Computed values

lead fluosilicate (#149) by PBE => volume 15.5 Å³/atom
antifluorite lithium telluride by PBEsol => directionally averaged hole effective mass (harmonic mean) 0.450 m_0
NaTa2S4 (P-3m1) by r2SCAN+rVV10 => mass density 6.66 g/cm^3, crystal binding energy relative to isolated atoms 5.62 eV per atom, D(E_F) 0.34 per eV per atom
Hf2Ni7Si5 (I4/mmm) by r²SCAN => volume 12.5 Å³/atom